Simulation summary

| crystal | symmetry | method | result |
|---|---|---|---|
| InVBr3 | Pnma | r2SCAN+U+rVV10 | electron density of states mass 1.4 m_e; effective density of conduction states at 300 K 4e+19 per cm³; distance to the next conduction band of its spin 0.00 eV; hole mass 1.8 m_e; hole density of states mass 1.8 m_e; effective density of valence states at 300 K 6.1e+19 per cm³ |
| Li2TlYBr6 | R3 | r2SCAN+rVV10 | electron density of states mass 15 m_e; effective density of conduction states at 300 K 1.5e+21 per cm³; distance to the next conduction band 0.00 eV; hole mass 3.3 m_e; hole density of states mass 7.1 m_e; effective density of valence states at 300 K 4.8e+20 per cm³ |